- AgPdTe (space group P4/nmm): r2SCAN conventional cell volume (Z = 2) 123.8 Å³, volume per atom 20.64 Å³
- In2O5Si (space group Pnma): PBE cell volume V 441.7 Å³, number of formula units Z 4
- Fe4Ge3Si (space group Im-3m): r2SCAN volume of the conventional unit cell 180.6 Å³, number of formula units Z 2
- MgS8Si2Zn3 (space group R-3m): r2SCAN volume of the conventional unit cell (hexagonal axes) 758.3 Å³, number of formula units Z 3
- BiCa6N2Sb (space group Fm-3m): r2SCAN unit cell volume 921.7 Å³, number of formula units Z 4
- Ag3BiIn2O6 (space group C2/m): PBE+D3 unit cell volume 394.7 Å³, number of formula units Z 2, volume per atom 16.45 Å³
- SeTe (space group F-43m): PET-OMAD-S (machine-learned potential) conventional cell volume 294.7 Å³, number of atoms in the cell 8
- YbAu3 (space group Pmmn): PBEsol cell volume V 151.0 Å³, number of formula units Z 2, volume per atom 18.87 Å³
- tantalum monoarsenide (TaAs) (space group P63mc): r2SCAN unit-cell volume (4 atoms) 83.33 Å³, volume per atom 20.83 Å³
- zinc-blende beryllium monosulfide: r2SCAN+rVV10 unit cell volume 115.1 Å³, number of formula units Z 4
- AgSiZn5 (space group P4/mmm): PET-OMat-S (machine-learned potential) unit-cell volume (Z = 1) 114.2 Å³
- Mg3Cu8Sn (space group R3m): r2SCAN conventional cell volume (hexagonal axes, 36 atoms) 509.4 Å³
- NiPtSi2 (space group Pmc21): PBEsol cell volume 106.4 Å³, number of atoms in the cell 8, volume per atom 13.30 Å³
- CuO40Sc15Se8 (space group P1): r2SCAN unit cell volume 851.8 Å³, number of atoms in the cell 64
- BaMg2Sb2 (space group P-3m1): r2SCAN unit-cell volume (5 atoms) 163.6 Å³
- ClTe (space group C2/m): r2SCAN+rVV10 cell volume V (Z = 8) 469.6 Å³
- Sc2MoGa3 (space group R-3m): PBEsol conventional cell volume (hexagonal axes) 309.1 Å³, number of formula units Z 3
- Ba3Bi2Na2O7Zn2Zr2 (space group I4/mmm): r2SCAN volume of the conventional unit cell (36 atoms) 682.9 Å³, volume per atom 18.97 Å³
- AgAl3Cu3 (space group R3): EAM (force field) unit cell volume (hexagonal axes, Z = 3) 314.0 Å³
- P4Si3 (space group P63/m): PBE volume of the conventional unit cell (14 atoms) 304.8 Å³
- Co2NiSi6 (space group P-3m1): SevenNet-l3i5 (machine-learned potential) cell volume 116.3 Å³, number of atoms in the cell 9, volume per atom 12.93 Å³
- C14H9IN4O2 (space group P-1): r2SCAN+rVV10 unit-cell volume 636.6 Å³, number of formula units Z 2
- SnSbTe4 (space group P-3m1): r2SCAN+rVV10 unit cell volume (Z = 2) 394.2 Å³
- InO4W (space group P-3m1): r2SCAN cell volume V 219.7 Å³, number of atoms in the cell 12, volume per atom 18.31 Å³